Calculated properties

[DFT-r2SCAN] silver manganese iron selenide (AgMn₂FeSe₄) (P4̄2m): cell volume = 197.9 Å³, number of atoms in the cell = 8, volume per atom = 24.74 Å³
[PBE+D3(BJ)] ordered AgAlS₀.₅Se₁.₅ (P3m1): volume of the conventional unit cell (8 atoms) = 189.7 Å³
[PET-MAD-S 1.6 (machine-learned potential)] ordered In₀.₂₅Ga₀.₂₅Al₀.₅Sb (Cm): unit cell volume (16 atoms) = 490.6 Å³, volume per atom = 30.66 Å³
[DFT-r2SCAN] aluminum indium gallium arsenide (AlInGa₂As₄) (P4̄2m): unit-cell volume = 193.1 Å³, number of formula units Z = 1
[DFT-PBEsol] potassium silver vanadium oxide (KAg₂VO₄) (I4̄2m): unit cell volume = 237.4 Å³, number of formula units Z = 2, volume per atom = 14.84 Å³
[DFT-r2SCAN] silver copper gallium oxide (AgCu₃Ga₆O₉) (P2₁/m): unit cell volume (Z = 4) = 858.0 Å³
[DFT (LDA)] LiF (Fm-3m): conventional cell volume = 61.98 Å³, number of formula units Z = 4
[r2SCAN+U] NiGaAlO4 (Imma): unit cell volume (28 atoms) = 270.5 Å³